First-principles data

| Compound | Space group | Theory | Density of states at the Fermi energy [per eV per atom] |
|---|---|---|---|
| Mg3Ag4Ga | I4/mmm | r2SCAN meta-GGA | 0.20 |
| SrCa₇Mn₇TiO₂₁ | P1, No. 1 | r²SCAN+U | 0.082 |
| TiPd₄Au₅ | P1̄, No. 2 | r2SCAN meta-GGA | 0.50 |
| ScHfSi₂ | Amm2, No. 38 | r2SCAN meta-GGA | 0.37 |
| CuSn₂S₄ | Fd3̄m, No. 227 | r2SCAN meta-GGA | 0.41 |
| La₈Ir₃PdTe₄ | R3̄m, No. 166 | r²SCAN+rVV10 | 0.80 |
| BaRhAl2 | Cmcm | r2SCAN meta-GGA | 0.48 |
| ordered Hf₀.₇₅Zr₀.₂₅Al₂ | P3m1, No. 156 | r2SCAN meta-GGA | 0.27 |